Simulation summary

| Compound | Symmetry | Theory | Volume of the unit cell [Å³] | Number of atoms in the cell | Volume per atom [Å³] |
|---|---|---|---|---|---|
| Ta4RhSn | I422, tetragonal | DFT (PBEsol) | 214.4 | 12 | 17.87 |